First-principles data

rVV10 predicts that a two-dimensional (2D) nanosheet of orthorhombic copper germanate (1-layer) (remark: not the ground state) has an energy of cleavage of 0.76 J/m2. r2SCAN meta-GGA gives the neutral calcium vacancy in Ga2Cu4LaCa2 (C2/m, #12) (27-atom host supercell, chemical potentials taken from the elemental phases) an E_f of 2.18 eV.